Computed values

At the DFT (PBEsol) level, LiAsH$_6$ (R$\bar{3}$) shows a lowest optical phonon at the zone centre (negative if imaginary) of 233.1 cm⁻¹.

At the DFT (r2SCAN) level, Rh2PtCu (R3m) shows a volume of 13.7 Å³/atom.

At the PET-OMAD-S (machine-learned potential) level, pyrite-type magnesium ditelluride (Pa$\bar{3}$) shows a mean lattice thermal conductivity at 300 K of 3.125 W/(m K) and a mean lattice thermal conductivity at 300 K with a single isotope of each element of 3.334 W/(m K).

Experiment gives NaClO3 (P213) a formation enthalpy of -365.77 kJ/mol, or -0.75819 eV/atom (298 K). At the DFT (r2SCAN) level, NaClO3 (P213) shows a formation energy of -0.73 eV/atom.

According to DFT (PBE), YSb$_2$O$_4$Cl (P2$_1$/c) has a volume of 17.0 Å³/atom.

According to DFT (PBEsol), NaAg$_2$ (Fd$\bar{3}$m) ((001) biaxial strain, ε = +1.5%) has a phonon-limited resistivity at 300 K of 5.5 μΩ cm.

According to DFT (r2SCAN), rubidium trimolybdate (Pnma) has a formation energy of -2.20 eV/atom.

At the r2SCAN+rVV10 level, GdSbO2Br2 (P4mm) shows a net magnetic moment of 0.00 μB/atom.